DFT results

Ruddlesden-Popper FeSr2O4; r²SCAN+U; EFG tensor eigenvalue V_zz for Sr: -2.23 ×10²¹ V/m²; Sr-site field-gradient asymmetry parameter: 0.00; size of the Sr NMR quadrupolar coupling C_Q: 16.4 MHz; highest zero-field quadrupole resonance frequency of the Sr nuclei: 2.74 MHz; EFG tensor eigenvalue V_zz for Fe: -1.50 ×10²¹ V/m²; Fe-site field-gradient asymmetry parameter: 0.00
Pt2Ni6Ge (No. 12); r²SCAN; EFG tensor eigenvalue V_zz for Ge: 7.92 ×10²¹ V/m²; Ge-site field-gradient asymmetry parameter: 0.58; size of the Ge NMR quadrupolar coupling C_Q: 37.5 MHz; highest zero-field quadrupole resonance frequency of the Ge nuclei: 6.08 MHz
C3H11ClNOP (No. 2); r²SCAN+rVV10; EFG tensor eigenvalue V_zz for P: 1.64 ×10²¹ V/m²; P-site field-gradient asymmetry parameter: 0.65; EFG tensor eigenvalue V_zz for O: 8.87 ×10²¹ V/m²; O-site field-gradient asymmetry parameter: 0.07; size of the O NMR quadrupolar coupling C_Q: 5.49 MHz; highest zero-field quadrupole resonance frequency of the O nuclei: 1.65 MHz
CuPt4La2Sb3 (No. 115); r²SCAN; EFG tensor eigenvalue V_zz for La: -1.27 ×10²¹ V/m²; size of the La NMR quadrupolar coupling C_Q: 6.33 MHz; highest zero-field quadrupole resonance frequency of the La nuclei: 1.35 MHz; EFG tensor eigenvalue V_zz for Cu: 2.23 ×10²¹ V/m²; Cu-site field-gradient asymmetry parameter: 0.00
RhFeV2 (No. 123); r²SCAN; EFG tensor eigenvalue V_zz for V: 0.64 ×10²¹ V/m²; V-site field-gradient asymmetry parameter: 0.00; size of the V NMR quadrupolar coupling C_Q: 0.799 MHz; highest zero-field quadrupole resonance frequency of the V nuclei: 0.171 MHz; EFG tensor eigenvalue V_zz for Fe: 1.43 ×10²¹ V/m²; Fe-site field-gradient asymmetry parameter: 0.00
AlAu4Zr5 (No. 123); r²SCAN; EFG tensor eigenvalue V_zz for Al: -2.83 ×10²¹ V/m²; Al-site field-gradient asymmetry parameter: 0.00; size of the Al NMR quadrupolar coupling C_Q: 10.0 MHz; highest zero-field quadrupole resonance frequency of the Al nuclei: 3.01 MHz
In9Sc2Ca (No. 123); r²SCAN; EFG tensor eigenvalue V_zz for Ca: 0.77 ×10²¹ V/m²; Ca-site field-gradient asymmetry parameter: 0.00; size of the Ca NMR quadrupolar coupling C_Q: 0.755 MHz; highest zero-field quadrupole resonance frequency of the Ca nuclei: 0.162 MHz; EFG tensor eigenvalue V_zz for Sc: -0.49 ×10²¹ V/m²; Sc-site field-gradient asymmetry parameter: 0.00
ScHf5 (Cm); r²SCAN; EFG tensor eigenvalue V_zz for Sc: -1.64 ×10²¹ V/m²; Sc-site field-gradient asymmetry parameter: 0.90; size of the Sc NMR quadrupolar coupling C_Q: 8.70 MHz; highest zero-field quadrupole resonance frequency of the Sc nuclei: 1.70 MHz
Y4SiPTe2 (P2/m); r²SCAN+rVV10; EFG tensor eigenvalue V_zz for Si: 0.31 ×10²¹ V/m²; Si-site field-gradient asymmetry parameter: 0.11; EFG tensor eigenvalue V_zz for P: -0.43 ×10²¹ V/m²; P-site field-gradient asymmetry parameter: 0.75
KAgF4 (I4/mcm); r²SCAN; EFG tensor eigenvalue V_zz for F: 21.4 ×10²¹ V/m²; F-site field-gradient asymmetry parameter: 0.02
InPtRhTi (No. 119); r²SCAN; EFG tensor eigenvalue V_zz for In: 1.18 ×10²¹ V/m²; In-site field-gradient asymmetry parameter: 0.00; size of the In NMR quadrupolar coupling C_Q: 22.0 MHz; highest zero-field quadrupole resonance frequency of the In nuclei: 3.67 MHz
Sr4SbPO (No. 107); r²SCAN+rVV10; EFG tensor eigenvalue V_zz for O: 2.78 ×10²¹ V/m²; O-site field-gradient asymmetry parameter: 0.00; size of the O NMR quadrupolar coupling C_Q: 1.72 MHz; highest zero-field quadrupole resonance frequency of the O nuclei: 0.517 MHz
NaTlFe2I8 (C2/m); r²SCAN+U+rVV10; EFG tensor eigenvalue V_zz for Na: -0.145 ×10²¹ V/m²; Na-site field-gradient asymmetry parameter: 0.83; size of the Na NMR quadrupolar coupling C_Q: 0.365 MHz; highest zero-field quadrupole resonance frequency of the Na nuclei: 0.202 MHz; EFG tensor eigenvalue V_zz for Tl: -6.98 ×10²¹ V/m²; Tl-site field-gradient asymmetry parameter: 0.74
Rh2CaSr7O12 (No. 155); r²SCAN; EFG tensor eigenvalue V_zz for Ca: -5.71 ×10²¹ V/m²; Ca-site field-gradient asymmetry parameter: 0.08; size of the Ca NMR quadrupolar coupling C_Q: 5.63 MHz; highest zero-field quadrupole resonance frequency of the Ca nuclei: 1.21 MHz; EFG tensor eigenvalue V_zz for Rh: -16.6 ×10²¹ V/m²; Rh-site field-gradient asymmetry parameter: 0.28
PtErGe (No. 62); r²SCAN; EFG tensor eigenvalue V_zz for Ge: 6.87 ×10²¹ V/m²; Ge-site field-gradient asymmetry parameter: 0.15; size of the Ge NMR quadrupolar coupling C_Q: 32.6 MHz; highest zero-field quadrupole resonance frequency of the Ge nuclei: 5.42 MHz
TaI4 (C2/m); r²SCAN+rVV10; EFG tensor eigenvalue V_zz for Ta: -2.85 ×10²¹ V/m²; Ta-site field-gradient asymmetry parameter: 0.51; size of the Ta NMR quadrupolar coupling C_Q: 218 MHz; highest zero-field quadrupole resonance frequency of the Ta nuclei: 45.5 MHz
CrFeO4F (No. 15); r²SCAN+U; EFG tensor eigenvalue V_zz for F: 11.6 ×10²¹ V/m²; F-site field-gradient asymmetry parameter: 0.19
USbSe (P4/nmm); r²SCAN+rVV10; EFG tensor eigenvalue V_zz for Sb: -37.9 ×10²¹ V/m²; Sb-site field-gradient asymmetry parameter: 0.00; size of the Sb NMR quadrupolar coupling C_Q: 497 MHz; highest zero-field quadrupole resonance frequency of the Sb nuclei: 149 MHz; EFG tensor eigenvalue V_zz for Se: -4.95 ×10²¹ V/m²; Se-site field-gradient asymmetry parameter: 0.00
Cu2ScCa (No. 123); r²SCAN; EFG tensor eigenvalue V_zz for Ca: -2.46 ×10²¹ V/m²; Ca-site field-gradient asymmetry parameter: 0.00; size of the Ca NMR quadrupolar coupling C_Q: 2.43 MHz; highest zero-field quadrupole resonance frequency of the Ca nuclei: 0.520 MHz; EFG tensor eigenvalue V_zz for Sc: 2.13 ×10²¹ V/m²; Sc-site field-gradient asymmetry parameter: 0.00
CrCoTe6 (No. 148); r²SCAN; EFG tensor eigenvalue V_zz for Co: 0.71 ×10²¹ V/m²; Co-site field-gradient asymmetry parameter: 0.17; size of the Co NMR quadrupolar coupling C_Q: 7.16 MHz; highest zero-field quadrupole resonance frequency of the Co nuclei: 1.53 MHz; EFG tensor eigenvalue V_zz for Cr: 0.35 ×10²¹ V/m²; Cr-site field-gradient asymmetry parameter: 0.65
Ga2ScTlBr6 (No. 146); r²SCAN+rVV10; EFG tensor eigenvalue V_zz for Tl: 3.11 ×10²¹ V/m²; Tl-site field-gradient asymmetry parameter: 0.00; EFG tensor eigenvalue V_zz for Sc: -0.105 ×10²¹ V/m²; Sc-site field-gradient asymmetry parameter: 0.00; size of the Sc NMR quadrupolar coupling C_Q: 0.560 MHz; highest zero-field quadrupole resonance frequency of the Sc nuclei: 0.120 MHz
Zr2Hf3MgN6 (No. 12); r²SCAN; EFG tensor eigenvalue V_zz for Mg: 0.09 ×10²¹ V/m²; Mg-site field-gradient asymmetry parameter: 0.19; size of the Mg NMR quadrupolar coupling C_Q: 0.445 MHz; highest zero-field quadrupole resonance frequency of the Mg nuclei: 0.133 MHz; EFG tensor eigenvalue V_zz for Zr: -0.61 ×10²¹ V/m²; Zr-site field-gradient asymmetry parameter: 0.12
Ga3Pt4Y2Ge (No. 115); r²SCAN; EFG tensor eigenvalue V_zz for Y: 4.84 ×10²¹ V/m²; Y-site field-gradient asymmetry parameter: 0.27; EFG tensor eigenvalue V_zz for Ge: -3.02 ×10²¹ V/m²; Ge-site field-gradient asymmetry parameter: 0.00; size of the Ge NMR quadrupolar coupling C_Q: 14.3 MHz; highest zero-field quadrupole resonance frequency of the Ge nuclei: 2.38 MHz
W2La3N6 (No. 139); r²SCAN; EFG tensor eigenvalue V_zz for W: 35.6 ×10²¹ V/m²; W-site field-gradient asymmetry parameter: 0.00
Ru2NbMg (No. 123); r²SCAN; EFG tensor eigenvalue V_zz for Mg: 0.02 ×10²¹ V/m²; EFG tensor eigenvalue V_zz for Nb: -2.19 ×10²¹ V/m²; Nb-site field-gradient asymmetry parameter: 0.00; size of the Nb NMR quadrupolar coupling C_Q: 17.0 MHz; highest zero-field quadrupole resonance frequency of the Nb nuclei: 2.83 MHz; EFG tensor eigenvalue V_zz for Ru: -5.65 ×10²¹ V/m²
CuMnZrSi2 (No. 119); r²SCAN; EFG tensor eigenvalue V_zz for Zr: -0.60 ×10²¹ V/m²; Zr-site field-gradient asymmetry parameter: 0.32; size of the Zr NMR quadrupolar coupling C_Q: 2.54 MHz; highest zero-field quadrupole resonance frequency of the Zr nuclei: 0.748 MHz; EFG tensor eigenvalue V_zz for Mn: -4.14 ×10²¹ V/m²; Mn-site field-gradient asymmetry parameter: 0.48
Y6SiP2Se3 (No. 12); r²SCAN; EFG tensor eigenvalue V_zz for Si: 0.11 ×10²¹ V/m²; Si-site field-gradient asymmetry parameter: 0.51; EFG tensor eigenvalue V_zz for P: 0.47 ×10²¹ V/m²; P-site field-gradient asymmetry parameter: 0.50
Ni4Zn5Ga (C2/m); r²SCAN; EFG tensor eigenvalue V_zz for Ga: 12.4 ×10²¹ V/m²; Ga-site field-gradient asymmetry parameter: 0.01; size of the Ga NMR quadrupolar coupling C_Q: 51.4 MHz; highest zero-field quadrupole resonance frequency of the Ga nuclei: 25.7 MHz
La4P2Te (No. 166); r²SCAN+rVV10; EFG tensor eigenvalue V_zz for P: 0.34 ×10²¹ V/m²; P-site field-gradient asymmetry parameter: 0.00; EFG tensor eigenvalue V_zz for Te: 2.36 ×10²¹ V/m²; Te-site field-gradient asymmetry parameter: 0.00
Mn2CaSr3O5S2 (No. 119); r²SCAN; EFG tensor eigenvalue V_zz for Ca: -3.50 ×10²¹ V/m²; Ca-site field-gradient asymmetry parameter: 0.00; size of the Ca NMR quadrupolar coupling C_Q: 3.45 MHz; highest zero-field quadrupole resonance frequency of the Ca nuclei: 0.739 MHz; EFG tensor eigenvalue V_zz for Mn: -5.78 ×10²¹ V/m²; Mn-site field-gradient asymmetry parameter: 0.00
C10H24Ga2I6P2 (No. 2); r²SCAN+rVV10; EFG tensor eigenvalue V_zz for Ga: -3.35 ×10²¹ V/m²; Ga-site field-gradient asymmetry parameter: 0.38; size of the Ga NMR quadrupolar coupling C_Q: 13.9 MHz; highest zero-field quadrupole resonance frequency of the Ga nuclei: 7.09 MHz; EFG tensor eigenvalue V_zz for P: -3.78 ×10²¹ V/m²; P-site field-gradient asymmetry parameter: 0.53
IrSnCaO6 (No. 163); r²SCAN; EFG tensor eigenvalue V_zz for O: 6.87 ×10²¹ V/m²; O-site field-gradient asymmetry parameter: 0.57; size of the O NMR quadrupolar coupling C_Q: 4.25 MHz; highest zero-field quadrupole resonance frequency of the O nuclei: 1.21 MHz